chalcopyrite BeSnAs2, O dopant on an As site (O_As), at the allowed chemical potentials that minimize its formation energy by r2SCAN with HSE06 band edges -> formation energy with Fermi level at valence band top (charge +1) 3.78 eV, formation energy with Fermi level at valence band top (charge 0) 3.81 eV, formation energy with Fermi level at valence band top (charge -1) 3.90 eV, formation energy with Fermi level at valence band top (charge -2) 4.88 eV, formation energy with Fermi level at valence band top (charge -3) 6.24 eV
Sc4C3 (space group I-43d), Si dopant on a C site (Si_C), at the allowed chemical potentials that minimize its formation energy by r2SCAN with HSE06 band edges -> formation energy with Fermi level at valence band top (charge 0) 2.07 eV
CdZnTe2 (space group P3m1), F dopant on a Te site (F_Te), Wyckoff position 1a at (0, 0, 0.38), chemical potentials most favourable to the defect by r2SCAN+rVV10 with HSE06 band edges -> formation energy with Fermi level at valence band top (charge +1) 0.86 eV, formation energy with Fermi level at valence band top (charge 0) 2.43 eV, formation energy with Fermi level at valence band top (charge -1) 3.05 eV
La3SbS6 (space group Cmc21), Te dopant on a Sb site (Te_Sb), at the allowed chemical potentials that minimize its formation energy by r2SCAN+rVV10 with HSE06 band edges -> formation energy with Fermi level at valence band top (charge 0) 0.86 eV, formation energy with Fermi level at valence band top (charge -1) 1.55 eV
AlSiP (space group P3m1), interstitial H, in the growth that favours it most by r2SCAN with HSE06 band edges -> formation energy with Fermi level at valence band top (charge +1) 0.46 eV, formation energy with Fermi level at valence band top (charge -1) 2.85 eV
copper tantalum telluride (space group P-43m), Cu self-interstitial (Cu_i), at the allowed chemical potentials that minimize its formation energy by r2SCAN+rVV10 with HSE06 band edges -> formation energy with Fermi level at valence band top (charge +1) 0.00 eV, formation energy with Fermi level at valence band top (charge 0) 1.33 eV
corundum-type Mg4Nb2O9, vacant Mg site (Vac_Mg), Wyckoff position 4d (1/3, 2/3, 0.02), most favorable growth conditions for the defect by r2SCAN with HSE06 band edges -> formation energy with Fermi level at valence band top (charge +2) 2.80 eV, formation energy with Fermi level at valence band top (charge +1) 3.50 eV, formation energy with Fermi level at valence band top (charge -1) 5.48 eV, formation energy with Fermi level at valence band top (charge -2) 6.95 eV
aragonite-type lead carbonate, Tl dopant on a Pb site (Tl_Pb), at the allowed chemical potentials that minimize its formation energy by r2SCAN with HSE06 band edges (remark: further charges may be stable) -> formation energy with Fermi level at valence band top (charge -1) 2.16 eV
wolframite-type magnesium tungstate (space group P2/c), Li dopant on a Mg site (Li_Mg), at the allowed chemical potentials that minimize its formation energy by r2SCAN with HSE06 band edges (remark: further charges may be stable) -> formation energy with Fermi level at valence band top (charge +1) 1.98 eV, formation energy with Fermi level at valence band top (charge 0) 1.81 eV, formation energy with Fermi level at valence band top (charge -1) 2.86 eV
HfO2 (space group Pca21), H on O's site, site 4a at 0.23 0.96 0.75, in the growth that favours it most by r2SCAN with HSE06 band edges (remark: further charges may be stable) -> formation energy with Fermi level at valence band top (charge +1) -3.45 eV, formation energy with Fermi level at valence band top (charge 0) 1.52 eV, formation energy with Fermi level at valence band top (charge -1) 6.31 eV
calcium gallate (space group Pna21), Li dopant on a Ca site (Li_Ca), Wyckoff position 4a at (0.18, 0.49, 0.05), chemical potentials most favourable to the defect by r2SCAN with HSE06 band edges -> formation energy with Fermi level at valence band top (charge +3) 0.88 eV, formation energy with Fermi level at valence band top (charge +2) 2.13 eV, formation energy with Fermi level at valence band top (charge 0) 2.28 eV, formation energy with Fermi level at valence band top (charge -1) 3.99 eV
Na4HgP2 (space group R-3m), P vacancy, in the growth that favours it most by r2SCAN+rVV10 with HSE06 band edges -> formation energy with Fermi level at valence band top (charge +1) 0.22 eV, formation energy with Fermi level at valence band top (charge 0) 1.47 eV, formation energy with Fermi level at valence band top (charge -1) 3.13 eV
BaMg2Bi2 (space group P-3m1), vacant Mg site (Vac_Mg), at the allowed chemical potentials that minimize its formation energy by r2SCAN+rVV10 with HSE06 band edges (remark: further charges may be stable) -> formation energy with Fermi level at valence band top (charge +3) 2.57 eV, formation energy with Fermi level at valence band top (charge +2) 2.14 eV, formation energy with Fermi level at valence band top (charge +1) 2.79 eV, formation energy with Fermi level at valence band top (charge -1) 2.24 eV, formation energy with Fermi level at valence band top (charge -2) 2.31 eV
Mg5SeS4 (space group I4/mmm), Se-on-S antisite (Se_S), site 4e, (x, y, z) = (0, 0, 0.1), μ limit with the lowest defect E_form by r2SCAN with HSE06 band edges -> formation energy with Fermi level at valence band top (charge +2) 0.10 eV, formation energy with Fermi level at valence band top (charge +1) -0.14 eV, formation energy with Fermi level at valence band top (charge 0) 0.04 eV
Rb3AuGe4 (space group Pmmn), In dopant on a Ge site (In_Ge), site 4e, (x, y, z) = (0.25, 0.64, 0.17), μ limit with the lowest defect E_form by r2SCAN with HSE06 band edges -> formation energy with Fermi level at valence band top (charge -1) 1.23 eV
alpha-SrCN2 (space group Pnma), interstitial H, in the growth that favours it most by r2SCAN with HSE06 band edges -> formation energy with Fermi level at valence band top (charge +1) -0.56 eV, formation energy with Fermi level at valence band top (charge 0) 2.76 eV, formation energy with Fermi level at valence band top (charge -1) 4.82 eV
PKU-5 (Al4B6O15), Ni on Al's site, site 3a at 0 0 0, in the growth that favours it most by r2SCAN with HSE06 band edges -> formation energy with Fermi level at valence band top (charge -1) 3.51 eV, formation energy with Fermi level at valence band top (charge -2) 10.78 eV, formation energy with Fermi level at valence band top (charge -3) 18.75 eV
rhombohedral bismuth telluride, Te-on-Bi antisite (Te_Bi), at the allowed chemical potentials that minimize its formation energy by r2SCAN+rVV10 with HSE06 band edges -> formation energy with Fermi level at valence band top (charge +1) 0.14 eV, formation energy with Fermi level at valence band top (charge 0) 0.84 eV, formation energy with Fermi level at valence band top (charge -1) 1.20 eV
K3Ag3As2 (space group R-3m), Se on As's site, in the growth that favours it most by r2SCAN+rVV10 with HSE06 band edges (remark: further charges may be stable) -> formation energy with Fermi level at valence band top (charge +1) 0.05 eV, formation energy with Fermi level at valence band top (charge -1) 3.60 eV
silver orthosilicate (space group P42/n), vacant Ag site (Vac_Ag), equilibrated with the crystal's decomposition phases by r2SCAN with HSE06 band edges (remark: further charges may be stable) -> formation energy with Fermi level at valence band top (charge 0) 1.46 eV, formation energy with Fermi level at valence band top (charge -1) 1.96 eV
silicon carbide (space group P3m1), P dopant on a C site (P_C), Wyckoff position 1a at (0, 0, 0.55), chemical potentials most favourable to the defect by r2SCAN with HSE06 band edges -> formation energy with Fermi level at valence band top (charge +1) -0.09 eV, formation energy with Fermi level at valence band top (charge 0) 2.50 eV
BaCuSF (space group P4/nmm), F on S's site, in the growth that favours it most by r2SCAN with HSE06 band edges (remark: further charges may be stable) -> formation energy with Fermi level at valence band top (charge +1) 0.57 eV, formation energy with Fermi level at valence band top (charge -1) 3.35 eV
molybdenum trioxide (space group P63/m), S dopant on an O site (S_O), Wyck. 6h, x/a = 0.01, y/b = 0.28, z/c = 0.25, μi fixed by equilibrium with the decomposition phases by r2SCAN with HSE06 band edges (remark: further charges may be stable) -> formation energy with Fermi level at valence band top (charge +2) 3.20 eV, formation energy with Fermi level at valence band top (charge 0) 7.29 eV
Ag2InGaS4 (space group I-4), Sn dopant on an In site (Sn_In), at the allowed chemical potentials that minimize its formation energy by r2SCAN with HSE06 band edges (remark: further charges may be stable) -> formation energy with Fermi level at valence band top (charge +1) -0.63 eV, formation energy with Fermi level at valence band top (charge -1) 2.72 eV
Cd4Se3S (space group Pmn21), Se self-interstitial (Se_i), at the allowed chemical potentials that minimize its formation energy by r2SCAN+rVV10 with HSE06 band edges -> formation energy with Fermi level at valence band top (charge +2) 0.92 eV, formation energy with Fermi level at valence band top (charge +1) 0.93 eV, formation energy with Fermi level at valence band top (charge 0) 1.40 eV, formation energy with Fermi level at valence band top (charge -1) 3.91 eV, formation energy with Fermi level at valence band top (charge -2) 5.66 eV
BaSiN2 (space group Cmce), Ba vacancy, in the growth that favours it most by r2SCAN with HSE06 band edges (remark: further charges may be stable) -> formation energy with Fermi level at valence band top (charge -1) 4.62 eV, formation energy with Fermi level at valence band top (charge -2) 5.31 eV
Rb3Ac2BiS6 (space group C2/m), Rb-on-Ac antisite (Rb_Ac), at the allowed chemical potentials that minimize its formation energy by r2SCAN+rVV10 with HSE06 band edges (remark: further charges may be stable) -> formation energy with Fermi level at valence band top (charge 0) 2.63 eV, formation energy with Fermi level at valence band top (charge -1) 2.75 eV, formation energy with Fermi level at valence band top (charge -2) 3.58 eV
lithium hexafluoroantimonate (space group R-3), F self-interstitial (F_i), at the allowed chemical potentials that minimize its formation energy by r2SCAN with HSE06 band edges -> formation energy with Fermi level at valence band top (charge 0) 2.60 eV, formation energy with Fermi level at valence band top (charge -1) 6.17 eV
antifluorite Na2S (space group Fm-3m), P on S's site, in the growth that favours it most by r2SCAN with HSE06 band edges -> formation energy with Fermi level at valence band top (charge +2) 0.00 eV, formation energy with Fermi level at valence band top (charge +1) 0.24 eV, formation energy with Fermi level at valence band top (charge 0) 1.05 eV, formation energy with Fermi level at valence band top (charge -1) 3.26 eV
CsSmSiS4 (space group P212121), N dopant on a S site (N_S), Wyckoff position 4a at (0.11, 0.25, 0.85), chemical potentials most favourable to the defect by r2SCAN+rVV10 with HSE06 band edges -> formation energy with Fermi level at valence band top (charge +1) 1.67 eV, formation energy with Fermi level at valence band top (charge 0) 2.61 eV, formation energy with Fermi level at valence band top (charge -1) 3.82 eV
silver tantalate (space group R-3c), C dopant on an O site (C_O), equilibrated with the crystal's decomposition phases by r2SCAN with HSE06 band edges (remark: further charges may be stable) -> formation energy with Fermi level at valence band top (charge +2) 6.63 eV, formation energy with Fermi level at valence band top (charge 0) 11.12 eV, formation energy with Fermi level at valence band top (charge -1) 13.29 eV, formation energy with Fermi level at valence band top (charge -2) 15.52 eV
lead titanate (space group C2/c), Al dopant on a Ti site (Al_Ti), site 4e, (x, y, z) = (0, 0.43, 0.25), μ limit with the lowest defect E_form by r2SCAN with HSE06 band edges (remark: further charges may be stable) -> formation energy with Fermi level at valence band top (charge -1) 1.98 eV